Computed values

r²SCAN+rVV10 run on IrH₂F₆ (P2₁/c) finished: T_N = 3.1 K, mean-field ordering temperature = 4.5 K, Curie-Weiss temperature θ_CW = 0.30 K, spin wave (SW) bandwidth W_SW = 3.6 meV, maximum spin wave speed c_max = 0.92 km s⁻¹, velocity of the slowest spin waves = 0.43 km s⁻¹
DFT-r2SCAN run on Co₂Sc₂Si (C2/c) finished: T_N = 176 K, mean-field ordering temperature = 366 K, Curie-Weiss temperature θ_CW = 127 K